Simulation summary

Within HSE06, migration of the Be interstitial in HfO2 (polar orthorhombic, q = +2) (remark: this method missed its lab check) is found to have an Em along [0 0 1] of 0.87 eV. Within HSE06, N migration by the interstitial mechanism in InGaZnO4 (P2/m) (ordered crystalline, charge -1) is found to have an Em along [0 1 0] of 1.33 eV. Migration of the Ge interstitial in HfSiO4 (#141) (zircon-type, q = 0) was studied in HSE06 (remark: The lowest form's or the saddle's largest moves, in the smaller cell and then in HSE06, add up to over 0.8 Å, so HSE06's value is less sure), where its Em along [0 0 1] equals 0.44 eV. Within RPA+ on HSE06's orbitals, migration of the Na interstitial in SiGe (ordered zinc-blende, q = +1) is found to have a migration energy Em for 3D transport of 1.10 eV. Migration of the As interstitial in TiSrO3 (#140) (tetragonal, q = +3) was studied in r2SCAN (remark: At the highest saddle the closed shell isn't the lowest electronic state), where its migration barrier for 3D percolation equals 1.81 eV. Within HSE06 on a learned potential's paths, Na migration by the interstitial mechanism in Na14Mn2O9 (P-3) (charge: 1, path: the easiest) is found to have a migration energy of 0.66 eV. Within HSE06, migration of the Zn_In–V_In pair in In2O3 (bixbyite, q = -4) (remark: The guest and the vacancy have formal charges of one sign, so they may repel, and be kept together only by the definition; this method missed its lab check) is found to have a migration energy Em for 3D transport of 1.96 eV. H migration by the interstitial mechanism in SnO (tetragonal, charge +1) was studied in r2SCAN (remark: this method missed its lab check), where its migration energy within the (0 0 1) plane equals 0.40 eV.